{"formula": "half-Heusler NbIrSn", "case": "neutral Sn vacancy (VSn), Sn-rich", "xc": "r²SCAN", "unrelaxed formation energy [eV]": 5.43, "change of net moment [μB]": 2}
{"formula": "F6 Ni1 Sn1 Zn1", "sg": "P312, trigonal", "xc": "r2SCAN+U", "sizes of spin moments (with spin-orbit coupling, Ni) [μB]": 1.75}
{"formula": "S3 Sn2", "sg": "P2₁/m, monoclinic", "xc": "r2SCAN+rVV10", "hole mass (along c) [m_e]": 0.15, "hole mass (along b) [m_e]": 0.65, "hole mass (normal to the bc plane) [m_e]": 5.9}
{"formula": "As1 Er1 O1 Zn1", "sg": "P4/nmm, tetragonal", "case": "(001) surface, terminated by a half layer of Zn over As", "xc": "r²SCAN", "work function [eV]": 4.73}
{"formula": "Al4 Ge1 S10 Zr1", "sg": "Amm2, orthorhombic", "xc": "HSE06", "computed smallest direct gap [eV]": 1.613}
{"formula": "Bi1 Cr2 Ge1 O8", "sg": "Cmmm, orthorhombic", "xc": "HSE06", "computed band gap [eV]": 0.13}
{"formula": "B2 O6 Sc1 Y1", "sg": "R3̄, rhombohedral", "xc": "r²SCAN", "formation energy [eV/atom]": -3.31}
{"formula": "TbPtSb", "sg": "F-43m", "case": "O on Sb's site", "xc": "r2SCAN with HSE06 band edges", "zero phonon line (electron capture at charge 0) [eV]": 0.51, "relaxation energy (electron capture at charge 0) [eV]": 0.07, "emission peak if radiative (electron capture at charge 0) [eV]": 0.43, "emission width at 300 K (electron capture at charge 0) [eV]": 0.15}
{"formula": "B6 Ba7 O18 Rh1", "sg": "R3̄, rhombohedral", "xc": "r²SCAN", "computed least direct gap [eV]": 0.46}
{"formula": "Al2 B1 C1 Nb4", "sg": "P312, trigonal", "xc": "PBEsol", "density of states within about 0.4 eV of the Fermi level [states/eV per atom]": 0.352}
{"formula": "TiMoRu2", "sg": "Fm-3m", "xc": "PBEsol", "formation energy [eV/atom]": -0.16}
{"formula": "monoclinic Nb₆C₅", "sg": "C2/m, monoclinic", "case": "isolated Si solute atom", "xc": "r²SCAN", "remark": "it replaces C", "heat of solution at saturation [eV]": 3.11, "change of volume [Å³ per solute atom]": 10.0}